| Formula | Space group | Method | Bulk resistivity times mean free path along the axis where the product is largest [×10⁻¹⁶ Ω m²] |
|---|---|---|---|
| Zr3Ni2AuAl3 | P-62m | DFT (r2SCAN) | 42.4 |